| formula | space group | functional | field gradient Vzz (Co) [×10²¹ V/m²] | field gradient's asymmetry (Co) | quadrupole coupling size (Co) [MHz] | highest NQR line (Co) [MHz] |
|---|---|---|---|---|---|---|
| CoLa₂Si₂ | C2/m | r²SCAN | 7.38 | 0.36 | 74.9 | 15.8 |